DFT results

Compound, Symmetry, Theory, Result
La₂TiO₂N₂, I4/mmm, r2SCANh, cell volume (14 atoms) 195.7 Å³; volume per atom 13.98 Å³
Zr₄AlSi, P4/mcc, DFT-r2SCAN, unit-cell volume 242.3 Å³; number of atoms in the cell 12; volume per atom 20.19 Å³
Sc₂FeAl₄Si₂, I4/mmm, DFT-HSE06, volume of the conventional unit cell 295.8 Å³; number of formula units Z 2; volume per atom 16.44 Å³
In₃Al₂GaP₅As, P1, PET-OMAD-S (machine-learned potential), unit-cell volume 277.5 Å³; number of atoms in the cell 12
NiPd₂Pt₂, I4/mmm, DFT-r2SCAN, conventional cell volume 142.9 Å³; number of formula units Z 2
BeCdHgSe₃, Cm, rSCAN, volume of the unit cell 294.7 Å³; number of formula units Z 2; volume per atom 24.56 Å³
Cs2Pt3In4Sb, R-3m, r2SCAN+rVV10, unit cell volume (hexagonal axes) 865.5 Å³; number of atoms in the cell 30
HfSiO4, I41/amd, PBE0, unit cell volume (Z = 4) 258.7 Å³; volume per atom 10.78 Å³